Within r2SCAN+rVV10 with HSE06 band edges, a ZrSe$_2$/PdSe$_2$ van der Waals heterostructure is found to have a conduction-band edge of the top layer above that of the bottom layer of -1.142 eV.
Within r2SCAN+rVV10 with HSE06 band edges, a CdI$_2$/MoSSe van der Waals heterostructure is found to have a conduction-band edge of the top layer above that of the bottom layer of 0.084 eV.
Within r2SCAN+rVV10 with HSE06 band edges, a MgI$_2$/SnSe$_2$ van der Waals heterostructure is found to have a conduction-band edge of the top layer above that of the bottom layer of 2.54 eV.
ZrS2 on GeS was studied in r2SCAN+rVV10 with HSE06 band edges, where its conduction-band edge of the top layer above that of the bottom layer equals -1.65 eV.
Within r2SCAN+rVV10 with HSE06 band edges, a MgPSe$_3$/ZrNI van der Waals heterostructure is found to have a conduction-band edge of the top layer above that of the bottom layer of 0.663 eV.